crystal, space group, functional, result
Sr2Pd6AlP, R-3m, r²SCAN, imaginary dielectric function ε2 (interband only) at 0.5 eV 47; imaginary dielectric function ε2 (interband only) at 0.75 eV 48; imaginary dielectric function ε2 (interband only) at 1 eV 38; imaginary dielectric function ε2 (interband only) at 1.25 eV 27; imaginary dielectric function ε2 (interband only) at 1.5 eV 22; imaginary dielectric function ε2 (interband only) at 2 eV 16
monoclinic Ca8PdGa2, C2/m, r²SCAN, imaginary dielectric function ε2 (interband only) at 3 eV 5.8; imaginary dielectric function ε2 (interband only) at 5 eV 3.5
SnBi, P4/nmm, r2SCAN+rVV10, imaginary dielectric function ε2 (interband only) at 3 eV 21; imaginary dielectric function ε2 (interband only) at 5 eV 3.9
monoclinic La8RuAg2, C2/m, r²SCAN, imaginary dielectric function ε2 (interband only) at 0.5 eV 99; imaginary dielectric function ε2 (interband only) at 0.75 eV 62; imaginary dielectric function ε2 (interband only) at 1 eV 48; imaginary dielectric function ε2 (interband only) at 1.25 eV 37; imaginary dielectric function ε2 (interband only) at 1.5 eV 28; imaginary dielectric function ε2 (interband only) at 2 eV 20
ZrRuRhIn, F-43m, r²SCAN, imaginary dielectric function ε2 (interband only) at 0.5 eV 40; imaginary dielectric function ε2 (interband only) at 0.75 eV 35; imaginary dielectric function ε2 (interband only) at 1 eV 32; imaginary dielectric function ε2 (interband only) at 1.25 eV 31; imaginary dielectric function ε2 (interband only) at 1.5 eV 30; imaginary dielectric function ε2 (interband only) at 2 eV 18
cubic YPt4In, F-43m, r²SCAN, imaginary dielectric function ε2 (interband only) at 3 eV 14; imaginary dielectric function ε2 (interband only) at 5 eV 7.0
hexagonal Zr6RhAl2, P-62m, r²SCAN, imaginary dielectric function ε2 (interband only) at 0.5 eV 55; imaginary dielectric function ε2 (interband only) at 0.75 eV 36; imaginary dielectric function ε2 (interband only) at 1 eV 26; imaginary dielectric function ε2 (interband only) at 1.25 eV 22; imaginary dielectric function ε2 (interband only) at 1.5 eV 23; imaginary dielectric function ε2 (interband only) at 2 eV 23
monoclinic Mg3Zn2In2, C2/m, r²SCAN, imaginary dielectric function ε2 (interband only) at 3 eV 8.5; imaginary dielectric function ε2 (interband only) at 5 eV 1.3
tetragonal Sc4Mg5Hf, P4/mmm, r²SCAN, imaginary dielectric function ε2 (interband only) at 0.5 eV 42; imaginary dielectric function ε2 (interband only) at 0.75 eV 25; imaginary dielectric function ε2 (interband only) at 1 eV 19; imaginary dielectric function ε2 (interband only) at 1.25 eV 22; imaginary dielectric function ε2 (interband only) at 1.5 eV 23; imaginary dielectric function ε2 (interband only) at 2 eV 20
tetragonal Ti2WRu, P4/mmm, r²SCAN, imaginary dielectric function ε2 (interband only) at 3 eV 20; imaginary dielectric function ε2 (interband only) at 5 eV 15
orthorhombic Y3Pt4Ga4, Immm, r²SCAN, imaginary dielectric function ε2 (interband only) at 0.5 eV 82; imaginary dielectric function ε2 (interband only) at 0.75 eV 48; imaginary dielectric function ε2 (interband only) at 1 eV 33; imaginary dielectric function ε2 (interband only) at 1.25 eV 27; imaginary dielectric function ε2 (interband only) at 1.5 eV 26; imaginary dielectric function ε2 (interband only) at 2 eV 16
tetragonal Hf3Tc2In, P4/mmm, r²SCAN, imaginary dielectric function ε2 (interband only) at 0.5 eV 7.5; imaginary dielectric function ε2 (interband only) at 0.75 eV 23; imaginary dielectric function ε2 (interband only) at 1 eV 21; imaginary dielectric function ε2 (interband only) at 1.25 eV 14; imaginary dielectric function ε2 (interband only) at 1.5 eV 15; imaginary dielectric function ε2 (interband only) at 2 eV 26